Computed values

formula  symmetry  method  result
Mg3ZnO4  Pm-3m, cubic  PBEsol+D3  unit cell volume 74.32 Å³; number of formula units Z 1
La3MnW5ReO24  P1, triclinic  HSEsol  unit cell volume (Z = 1) 489.9 Å³; volume per atom 14.41 Å³
NiAs-type LaI  -  r2SCAN  unit cell volume 134.0 Å³; number of formula units Z 2; volume per atom 33.50 Å³
cubic perovskite PbSnO3  -  r2SCAN  unit cell volume (Z = 1) 67.23 Å³
NbMoN  P4/nmm, tetragonal  r2SCAN  unit cell volume 74.49 Å³; number of atoms in the cell 6
In3Al3Sb2As4  P3m1, trigonal  HSE06  unit cell volume (Z = 1) 333.1 Å³; volume per atom 27.76 Å³
K2Ni3Se4  Fmmm, orthorhombic  r2SCAN  unit cell volume (36 atoms) 843.1 Å³
ordered Sr0.5Ca0.5Te2  P4/nbm, tetragonal  HSE06  unit cell volume (12 atoms) 397.2 Å³
Mg2SeTe  P-4m2  MS-PBEl  unit cell volume 122.5 Å³; number of formula units Z 1
TiNb2Ir9  P-3m1  PBEsol  unit cell volume 173.4 Å³; number of atoms in the cell 12
čejkaite (Na4UO2(CO3)3)  Cc, monoclinic  HSE06  unit cell volume 975.8 Å³; number of atoms in the cell 76; volume per atom 12.84 Å³
MgPtSn  Pnma, orthorhombic  r2SCAN  unit cell volume (Z = 4) 234.7 Å³; volume per atom 19.56 Å³